Task: estimate the optB88-vdW result for Ag$_2$O (silver oxide) [Pnma, No. 62].
Answer: unit cell volume (12 atoms) 178.4 Å³

Q: What does r2SCAN give for Li7VAs4 [C2/c]?
A: The unit cell volume is 855.8 Å³ and the number of formula units Z is 4.

Task: estimate the r2SCAN+rVV10 result for Hf$_2$N (hafnium nitride) [P$\bar{3}$m1, No. 164].
Answer: unit cell volume (Z = 1) 46.11 Å³

Task: estimate the PBEsol result for Ba2RhPdGa [P4/nmm].
Answer: unit cell volume 285.3 Å³, number of atoms in the cell 10 and volume per atom 28.53 Å³

Task: estimate the EAM (force field) result for Pt$_7$Pb intermetallic [Fm$\bar{3}$m, No. 225].
Answer: unit cell volume 531.6 Å³ and number of formula units Z 4

Q: What does r2SCAN+U give for TiSnO$_3$ (titanium tin oxide) [R$\bar{3}$, No. 148]?
A: The unit cell volume (hexagonal axes) is 484.8 Å³ and the number of formula units Z is 6.

Q: What does r2SCAN+U give for SrFeO$_4$ (strontium iron oxide) [Pnma, No. 62]?
A: The unit cell volume is 327.8 Å³, the number of atoms in the cell is 24 and the volume per atom is 13.66 Å³.

Q: What does PET-OMAD-S (machine-learned potential) give for rock salt RbH [Fm$\bar{3}$m, No. 225]?
A: The unit cell volume (Z = 4) is 208.9 Å³.

Q: What does PBE give for MgFe$_3$Ge$_2$ (magnesium iron germanide) [P6/mmm, No. 191]?
A: The unit cell volume (Z = 1) is 87.54 Å³ and the volume per atom is 14.59 Å³.

Q: What does r2SCAN give for La$_3$ZrN$_4$ (lanthanum zirconium nitride) [I4$_1$/acd, No. 142]?
A: The unit cell volume is 2117 Å³ and the number of atoms in the cell is 128.

Q: What does r2SCAN give for HgMnTe2 [P3m1] (remark: not the ground state)?
A: The unit cell volume (Z = 1) is 135.1 Å³.

Q: What does r2SCAN+rVV10 give for HgThV$_2$O$_8$ (mercury thorium vanadium oxide) [I$\bar{4}$m2, No. 119]?
A: The unit cell volume (24 atoms) is 338.2 Å³.